First-principles data

compound; symmetry; system; method; remark; result
PdAu3Ga2; C2/m; -; r2SCAN; -; bandgap calculated with spin–orbit coupling (SOC) 0.00 eV
Ti3Nb3Pt2; R32; -; r2SCAN; -; "color coordinate L* 86; color coordinate a* -1; CIELAB b* (+ yellow, − blue) 4; CIELAB chroma 5"
KNiH3; Pm-3m; -; r2SCAN; -; mean atomic volume 9.8 A^3/atom
Hf2Ni on SiGe(110); -; -; r2SCAN; -; interface energy per unit area 0.13 J/m2
Ca2ZnAsN; P21/m; holes; r2SCAN + SOC; The undoped crystal's own electrons and holes change the coefficient by 10 μV/K or more up to 10¹⁸ per cm³ at 900 K, and the second set's often at heavier doping and lower temperature too. Those values hang on the gap, and on giving electrons and holes the same relaxation time. r2SCAN usually makes a gap too narrow. HSE06 gives these bands a gap of 1.45 eV; "Seebeck coefficient at 900 K and a carrier concentration of 1e+18 cm⁻³ 541 uV/K; Seebeck coefficient at 900 K and a carrier concentration of 1e+19 cm⁻³ 380 uV/K; Seebeck coefficient at 900 K and a carrier concentration of 1e+20 cm⁻³ 197 uV/K; Seebeck coefficient at 900 K and a carrier concentration of 1e+21 cm⁻³ 61 uV/K"
LiPt3B; P-62m; -; r2SCAN; -; "C11 283 GPa; C12 150 GPa; C13 124 GPa; C33 405 GPa; C44 26.4 GPa"
BaPt2BiSb; P21/m; -; r2SCAN; -; "a-axis lattice constant 4.907 Å; unit cell dimension b 4.815 Å; cell length c 10.70 Å; ρ_calc 11.28 g cm⁻³; mean distance to the closest neighbouring atom 2.828 Å; β (conventional cell) 91.59 °"
MgGeAs2; I-42d; Mg 2p3/2 core level; HSE06; -; binding energy EB (E_VBM = 0) 49.28 eV
BaLaAuTe2Se; Cmcm; -; r2SCAN + SOC; The undoped crystal's own electrons and holes change the coefficient by 10 μV/K or more up to 10¹⁸ per cm³ at 900 K, and the second set's often at heavier doping and lower temperature too. Those values hang on the gap, and on giving electrons and holes the same relaxation time. r2SCAN usually makes a gap too narrow. HSE06 gives these bands a gap of 1.31 eV; "a-axis Seebeck coefficient αa (undoped, T = 900 K) -114 uV/K; b-axis Seebeck coefficient αb (undoped, T = 600 K) 131 uV/K; b-axis Seebeck coefficient αb (undoped, T = 900 K) 127 uV/K; Seebeck coefficient along c at zero doping and T = 600 K -240 uV/K; Seebeck coefficient along c at zero doping and T = 900 K -191 uV/K"
Sb3O4Br; P4/mmm; -; evGW0@r2SCAN; -; calculated band gap 1.40 eV
spinel CdIn2O4; -; -; r2SCAN; -; max. polar LO freq. 564 1/cm
CdZn7Se8; F-43m; -; r2SCAN; -; "C11 85.3 GPa; C12 51.7 GPa; C44 37.2 GPa"
CuInNpSe3; Cmcm; -; r2SCAN+rVV10 shifted to the HSE06 gap; -; "static refractive index n(0) 3.22; ε∞ 10.3; RI at 589 nm 3.19; static electronic birefringence 0.208; double refraction for 589 nm light 0.486; photon energy hν at the 1 per micron onset of direct absorption 1.13 eV"
SrGa2Te4(010) grown on HfSe2(0001); -; -; r2SCAN+rVV10; -; "work of separation W_sep 0.33 J/m2; shortest interatomic distance across the interface 3.19 Å; interface dipole potential step ΔV -1.18 eV"
SrSbS3; C2/m; -; r2SCAN+rVV10; -; "strontium electric field gradient (Vzz) 4.82 ×10²¹ V/m²; Sr quadrupolar asymmetry parameter ηQ 0.94; magnitude of the Sr quadrupole coupling constant 35.6 MHz; highest-frequency Sr NQR line 5.48 MHz; antimony electric field gradient (Vzz) -19.1 ×10²¹ V/m²; Sb quadrupolar asymmetry parameter ηQ 0.43"
SrMgBiF; P4/nmm; at 600 K; r2SCAN+rVV10; -; "phonon frequency below which 50% of the heat is carried 45 1/cm; phonon frequency below which 90% of the heat is carried 205 1/cm"